Calculated properties

r2SCAN gives Co2PdPt (space group P4/nmm) an enthalpy of formation of -0.1 eV per atom.
LDA predicts that rubidium niobium chloride (RbNbCl6) (space group R-3, #148) (remark: doubtful) has a CBM effective mass of 1.20 mₑ.
r²SCAN with HSE06's shift predicts that amorphous 29Al2O3-38.7SiO2-32.3MgO (mol%) (remark: a learned potential made the glass) has a computed optical band gap (Tauc) of 5.74 eV and a n (λ = 633 nm) of 1.603.
r²SCAN+rVV10 with HSE06 band edges predicts that Zr on Sc's site in ScInSe2 (space group R3m) (in the growth that favours it most) has a defect formation energy E^f for a mid-gap Fermi level of 0.27 eV.
r2SCAN gives LaRhGe3 (space group I4mm) a V/N of 20 Å^3/atom.
r2SCAN predicts that La2CrN3 (space group C2/c) has an occupation n_5d per La atom of 1.5, a lanthanum 5d band centre (filled states only, Fermi level at zero) of -3.30 eV, an occupation n_4f per La atom of 0.2, a lanthanum 4f band centre (filled states only, Fermi level at zero) of -2.53 eV, an occupation n_3d per Cr atom of 4.4 and a chromium 3d band centre (filled states only, Fermi level at zero) of -3.25 eV.
r²SCAN+rVV10 predicts that Cu5Ge2Te7 (space group C2, #5) has a Cu-3d N(EF) per eV per Cu atom of 0.22, a Ge-4s N(EF) per eV per Ge atom of 0.014, a Ge-4p N(EF) per eV per Ge atom of 0.052, a Te-5s N(EF) per eV per Te atom of 0.006 and a Te-5p N(EF) per eV per Te atom of 0.35.
r2SCAN gives strontium platinum aluminum phosphide (Sr2Pt6AlP) (space group R-3m, #166) a position of the reflectivity dip of 460 nm and a reflectance at the local minimum of the reflection spectrum of 47 %.
r2SCAN gives magnesium manganese indium sulfide (Mg2MnIn3S8) (space group C2/m, #12) (remark: may be too low, without LO-TO splitting) a frequency of the highest phonon mode of 384 cm^-1.
r2SCAN predicts that calcium iridium germanide (CaIr2Ge2) (space group I4/mmm, #139) (remark: without LO-TO splitting) has an ω_max(Γ) of 279 cm^-1.
r2SCAN gives GeSi2N4 (space group Fd-3m) (at 7.5 GPa) a lowest optical phonon frequency at Γ (imaginary shown as negative) of 270.1 cm^-1, an isotropic average of the lattice thermal conductivity tensor at room temperature of 107.9 W m⁻¹ K⁻¹ and an isotropic average of the lattice thermal conductivity tensor at room temperature in the absence of isotopic disorder of 120.4 W m⁻¹ K⁻¹.
HSEsol predicts that pyrite-type magnesium ditelluride has an enthalpy of formation of -0.7 eV per atom.
rVV10 gives tetradymite-type Bi2Se2Te (-0.75% biaxial strain in the (0001) plane) a ΔE vs. the undeformed cell of 0.792 meV per atom and a direction-averaged in-plane stress σip (positive for tension) of -0.531 GPa.
r2SCAN gives a (041)-oriented surface of Ca-Zn-Ga compound Ca3Zn3Ga2 (space group Cmcm, #63) a work function φ of 2.9 eV.
r2SCAN predicts that the La-Mg-Cu compound LaMg3Cu8 (space group R3m, #160) has a ratio of absorption cross-section to particle volume for a small sphere suspended in water at wavelengths of 400 to 700 nm of 22 μm²/μm³ and a ratio of absorption cross-section to particle volume for a small sphere suspended in water at wavelengths of 700 to 1350 nm of 3.3 μm²/μm³.
r2SCAN predicts that the Ti-Ni-Ga compound Ti3Ni4Ga2 (space group P-3m1, #164) has a principal component of the electric field gradient at the gallium site of -2.62 ×10²¹ V/m², an asymmetry parameter of the electric field gradient at Ga of 0.00, a Ga NQCC (absolute value) of 10.8 MHz and a highest ν_NQR(Ga) of 5.42 MHz.
r2SCAN predicts that the Sr-Pd-Zn compound SrPdZn4 (space group Pmma, #51) has an optical reflectivity R at 450 nm of 58 %, an optical reflectivity R at 550 nm of 66 %, an optical reflectivity R at 633 nm of 73 % and an optical reflectivity R at 650 nm of 74 %.
PBEsol predicts that lutetium iron carbide (LuFeC2) (space group Amm2, #38) has a volumetric mass density of 9.51 g/cm3, an E_hull (compound itself excluded from the hull) of -19 meV per atom and an electronic DOS g(EF) of 0.55 per eV per atom.
r²SCAN+rVV10 predicts that palladium vanadium selenide (PdVSe5) (space group Cmcm, #63) has a N(EF) of 0.24 per eV per atom.
r2SCAN predicts that the Y-Co-In compound Y4CoIn3 (space group P4/mmm, #123) has a nearest-neighbour bond length d(Y–Co) of 2.97 angstrom and a nearest-neighbour bond length d(Y–In) of 3.27 angstrom.
r2SCAN predicts that Y2CuGa (space group P4/mmm) has a CIE L* of 77, a CIE 1976 a* coordinate of 3, a b* coordinate in CIELAB colour space of 2 and a chroma (C*ab) of 4.
HSE06 predicts that potassium nickel sulfide (K2Ni3S4) (space group Fddd, #70) has a computed minimum direct energy gap of 2.45 eV and a computed Eg (with SOC) of 2.20 eV.
r²SCAN with HSE06 band edges gives a carbon-on-oxygen substitution in Bi2Si3O9 (space group P63/m, #176) (site 12i at 0.08 0.66 0.61, in the growth that favours it most) a defect formation energy E^f for a mid-gap Fermi level of 5.42 eV.
PBEsol+DMFT at 600 K, paramagnetic predicts that RuO2H (space group Pmn21, #31) (double counting: following, bands: pbesol, kelvin: 600) has a paramagnetic DMFT band gap of 0.0 eV, a DFT+DMFT mass enhancement factor of 1.74, an electronic specific heat coefficient γ per formula unit from dynamical mean-field theory of 18.8 mJ/(mol K²), a largest persistent on-site moment along one axis in the paramagnetic DMFT solution of 0.52 μ_B and a largest DMFT instantaneous local moment m_inst along the spin quantisation axis of 1.41 μ_B.
PBEsol+DMFT at 600 K with a fixed double counting gives NbTiYCaO6 (space group Cc, #9) (double counting: fixed, bands: pbesol, kelvin: 600) a spectral weight on magnetic ions normalised to the total at the poorer edge of the DMFT energy gap, assigned 0 if there is no gap or a broad band sets it of 0.00 %.
r²SCAN with hybrid band edges predicts that an amorphous Hf0.7Y0.3O1.85/4H-SiC gate stack (remark: a learned potential made the glass) has a hole injection barrier of 2.326 eV.
r2SCAN gives NaVS2 (space group R3m) an average spin moment per V atom including induced moments of 2 μ_B.
r²SCAN+rVV10 gives Ti5Si4(101) (P41212) grown on AgI(110) (F-43m) (remark: this method failed a lab check: work of separation) a separation work of 1.61 J m⁻².
r2SCAN gives CrMn3Rh12 (space group P4/mmm) an occupation n_3d per Cr atom of 4.9, a chromium 3d band centre (filled states only, Fermi level at zero) of -2.31 eV, an occupation n_3d per Mn atom of 5.5, a manganese 3d band centre (filled states only, Fermi level at zero) of -2.75 eV, an occupation n_4d per Rh atom of 8.2 and a rhodium 4d band centre (filled states only, Fermi level at zero) of -2.85 eV.
HSE06, as a correction to r²SCAN+rVV10 predicts that a (010)-oriented surface of AlCuTeS (space group Cc, #9) has a surface ionization potential from the HSE06 hybrid functional of 5.90 eV and an EA (HSE06, most stable surface) of 3.42 eV.
r2SCAN gives the Mg-Mn-Pd-Pt compound MgMnPdPt (space group I-4m2, #119) a nearest-neighbour bond length d(Mg–Pd) of 2.72 angstrom, a nearest-neighbour bond length d(Mg–Pt) of 2.72 angstrom and a nearest-neighbour bond length d(Mn–Pd) of 2.72 angstrom.
r²SCAN+rVV10 predicts that Au(111) (Fm-3m) grown on TaNi2(110) (I4/mmm) has a separation work of 3.41 J m⁻², a d_min (film–substrate) of 2.55 angstrom and a contact potential of 0.337 eV.